Computed values

With GGA-PBEsol, we obtain for lonsdaleite silicon a unit cell volume of 80.22 Å³, a number of atoms in the cell of 4 and a volume per atom of 20.06 Å³.